formula; space group; method; remark; result
CoMnSi; Cm; SevenNet-l3i5 (machine-learned potential); not the ground state; volume of the conventional unit cell (Z = 4) 130.6 Å³
forsterite (Mg2SiO4); Pnma; GGA-PBE; -; unit cell volume (28 atoms) 299.6 Å³
Zn4Co3; R-3m; HISS; doubtful: the cells may differ in a second way, such as a distortion that only some of them made, so their differences needn't come from the stated change; conventional cell volume (hexagonal axes, 21 atoms) 285.6 Å³
TaAgCs2Te4; Fddd; r²SCAN+rVV10; -; conventional cell volume (64 atoms) 2583 Å³
LaSrNO; R3m; PET-OMat-S (machine-learned potential); -; volume of the unit cell (hexagonal axes, Z = 3) 220.5 Å³
Os3V3Ta2; Pm; r²SCAN; -; cell volume (8 atoms) 118.6 Å³
Rh9VHf2; P-3m1; r²SCAN+SOC; -; unit cell volume (Z = 1) 173.9 Å³
antifluorite Mg2Sn; Fm-3m; DFT-LDA; -; "unit cell volume (Z = 4) 301.2 Å³; volume per atom 25.10 Å³"
PtMn3N antiperovskite; -; BEEF-vdW; not the ground state; "unit-cell volume 62.50 Å³; number of formula units Z 1"
C7H5Cl2NO; Cc; r²SCAN+rVV10; -; "unit cell volume 758.4 Å³; number of formula units Z 4; volume per atom 11.85 Å³"
PbCl2-type ThS2; Pnma; optB86b-vdW; -; "conventional cell volume 266.4 Å³; number of formula units Z 4; volume per atom 22.20 Å³"
GaIn2Zr; I4/mmm; PET-MAD-S 1.6 (machine-learned potential); -; cell volume (8 atoms) 163.6 Å³
Mo4W3C5; P-6m2; r²SCAN; -; "cell volume 137.3 Å³; number of atoms in the cell 12"
Ag2Pt3; R-3m; r²SCAN+rVV10; -; cell volume (hexagonal axes, 15 atoms) 234.6 Å³
Ra3CoScO6; I4mm; r²SCAN; -; volume of the unit cell (22 atoms) 379.3 Å³
RhLaGe2; Cmcm; r²SCAN; -; "unit-cell volume 331.0 Å³; number of atoms in the cell 16; volume per atom 20.69 Å³"